DFT results

When ZnO(10-10) contacted by RhSi is calculated with r2SCAN with HSE06 band edges (remark: this method failed its lab check), the electron Schottky barrier is -0.11 eV and the hole Schottky barrier is 2.61 eV. We ran r2SCAN+rVV10 with HSE06 band edges on a MoP(10-11) (P-6m2)/Mg2Sn(111) (Fm-3m) stack (remark: this method failed a lab check: a barrier's change between two metals on one substrate) and found that its electron Schottky barrier is 0.0620 eV and its hole Schottky barrier is -0.0210 eV. We ran r2SCAN with hybrid band edges on a 4H-SiC channel with an a-La0.7Sr0.3O1.35 dielectric (remark: a learned potential made the glass; this method failed a lab check: barrier for electrons) and found that its CBO (La0.7Sr0.3O1.35 relative to 4H-SiC) is -0.327 eV. When a NiSb2(010) (Pnnm)/Cu2SiSe3(010) (Cc) stack is calculated with r2SCAN+rVV10 with HSE06 band edges (remark: this method failed a lab check: a barrier's change between two metals on one substrate), the electron Schottky barrier is 0.773 eV and the hole Schottky barrier is 0.640 eV. We ran r2SCAN+rVV10 with HSE06 band edges on a ZrTe(10-10) (P-6m2)/CaMoO4(001) (I41/a) stack (remark: this method failed a lab check: a barrier's change between two metals on one substrate) and found that its electron Schottky barrier is 0.99 eV and its hole Schottky barrier is 3.83 eV. When a Zr3Al3C5(0001) (P63/mmc)/KMgF3(100) (Pm-3m) stack is calculated with r2SCAN+rVV10 with HSE06 band edges (remark: this method failed a lab check: a barrier's change between two metals on one substrate), the electron Schottky barrier is 1.80 eV and the hole Schottky barrier is 8.00 eV. We ran r2SCAN+rVV10 with HSE06 band edges on a ZrGe(010) (Pnma)/YAlO3(001) (Pnma) stack (remark: this method failed a lab check: a barrier's change between two metals on one substrate) and found that its electron Schottky barrier is 2.91 eV and its hole Schottky barrier is 4.45 eV. We ran r2SCAN+rVV10 with HSE06 band edges on a Tl(0001) (P63/mmc)/NaI(100) (Fm-3m) stack (remark: this method failed a lab check: a barrier's change between two metals on one substrate) and found that its electron Schottky barrier is 1.64 eV and its hole Schottky barrier is 2.83 eV.